Within BEEF-vdW, a Zn substitutional on Al (ZnAl) (site 2 of 2) in ordered Ga₀.₄Al₀.₆N (space group #44) (substitution level 1/15) (remark: doubtful: it includes the strain energy of another functional's geometry) is found to have a substitution energy of 4.5 eV.
Within HSE06 hybrid DFT, P substituting for N (next to 5 Ta) in Ta5MoN6 (space group P31m) (1 in 18) is found to have a substitution energy of 4.2 eV.
Within r2SCAN+rVV10, a Co substitutional on Cu (CoCu) (site 2 of 3) in Ag₃Cu₃P₂S₈ (space group #1) (substitution level 1/6) (remark: doubtful: it includes the strain energy of another functional's geometry) is found to have a substitution energy of 0.4 eV.
Within BLYP, a Cu substitutional on Zn (CuZn) in Mg₂ZnS₂Se (space group #36) (substitution level 1/8) (remark: doubtful: it includes the strain energy of another functional's geometry) is found to have a substitution energy of 2.2 eV.